Calculated properties

[DFT-r2SCAN] CoPt2NiSi4 (Pm): volume of the conventional unit cell (8 atoms) = 107.0 Å³
[DFT-r2SCAN] LiVFeSi (F-43m): unit-cell volume (16 atoms) = 173.9 Å³, volume per atom = 10.87 Å³
[DFT-HSE06] CdBe2Se3 (Cc): unit cell volume (Z = 4) = 488.5 Å³
[DFT-PBEsol] calcite-type manganous carbonate: volume of the unit cell (hexagonal axes) = 299.6 Å³, number of formula units Z = 6
[r2SCAN+rVV10] Th6Sb3AsP2 (C2/m): conventional cell volume (Z = 2) = 689.0 Å³
[DFT-PBEsol] V3CrRu4 (Im-3m): volume of the conventional unit cell (Z = 2) = 209.2 Å³
[DFT-HSE06] CdZnS2 (P-4m2): unit cell volume = 90.28 Å³, number of formula units Z = 1
[DFT-HSE06] AgCu2In4 (R-3m): volume of the unit cell (hexagonal axes, 21 atoms) = 445.4 Å³
[PET-OMat-S+D3(BJ) (machine-learned potential)] AgCa2GaSe4 (I-42m): volume of the unit cell = 471.1 Å³, number of formula units Z = 2, volume per atom = 29.44 Å³
[MACE-MPA-0+D3(BJ) (machine-learned potential)] W4S6TeSe (Pm): unit cell volume (12 atoms) = 226.5 Å³, volume per atom = 18.87 Å³
[PET-OMat-S (machine-learned potential)] Al3B3N3SbP2 (P31m): cell volume = 150.6 Å³, number of atoms in the cell = 12, volume per atom = 12.55 Å³
[DFT-PBEsol] rock-salt CaS (Fm-3m): cell volume V (Z = 4) = 179.3 Å³
[DFT-r2SCAN] ordered In0.5Ga1.5O3 (Pbca): unit cell volume = 942.4 Å³, number of atoms in the cell = 80
[r2SCAN+rVV10] C11H4Cl2F3N5O3S4 (P-1): conventional cell volume = 833.3 Å³, number of atoms in the cell = 64
[PET-OMat-S (machine-learned potential)] Hf2N2Se (P6_3/mmc): cell volume (Z = 2) = 150.5 Å³
[DFT-PBE] LiAg2 (Fd-3m): volume of the conventional unit cell (24 atoms) = 475.6 Å³
[DFT-r2SCAN] Ba2Cu2Al (R-3m): unit cell volume (hexagonal axes) = 468.2 Å³, number of formula units Z = 3, volume per atom = 31.21 Å³
[DFT-r2SCAN] Hf2Ag3B3 (C2/c): cell volume = 869.1 Å³, number of formula units Z = 8, volume per atom = 13.58 Å³
[r2SCAN+rVV10] La2TeS (R-3m): unit cell volume (hexagonal axes) = 351.8 Å³, number of atoms in the cell = 12
[DFT-PBE] NbTiC (P3m1): cell volume = 40.76 Å³, number of formula units Z = 1
[DFT-r2SCAN] PdAuSn2 (P-3m1): unit cell volume = 85.21 Å³, number of formula units Z = 1, volume per atom = 21.30 Å³
[PET-OMat-S (machine-learned potential)] Y2Hf3NbRh6 (I4mm): volume of the unit cell (24 atoms) = 441.5 Å³
[PET-OMat-S (machine-learned potential)] irarsite (IrAsS) (P2_13): cell volume V (Z = 4) = 200.3 Å³
[vdW-DF-cx] 3R-niobium(IV) selenide: volume of the conventional unit cell (hexagonal axes) = 191.9 Å³, number of formula units Z = 3
[DFT-r2SCAN] LiScHf2S6 (P-31m): cell volume (10 atoms) = 216.8 Å³, volume per atom = 21.68 Å³
[DFT-PBEsol] Pd5PtZnAl (P4/mmm): volume of the conventional unit cell (Z = 1) = 114.3 Å³
[DFT-r2SCAN] SrAuSi3 (I4mm): cell volume (Z = 2) = 194.0 Å³
[DFT-PBEsol] CsCl-type nickel monoaluminide: unit cell volume = 23.43 Å³, number of formula units Z = 1, volume per atom = 11.72 Å³
[DFT-PBE] Mg2Cu3Ag (R-3m): conventional cell volume (hexagonal axes) = 288.9 Å³, number of atoms in the cell = 18
[DFT-r2SCAN] Fe2P-type Pt2Ge (P-62m): cell volume (Z = 3) = 139.7 Å³, volume per atom = 15.52 Å³
[r2SCAN+rVV10] Cs2KBi (P6_3/mmc): unit cell volume = 413.0 Å³, number of formula units Z = 2
[DFT-PBE] VP2O7 (P21/m): cell volume V = 212.8 Å³, number of formula units Z = 2, volume per atom = 10.64 Å³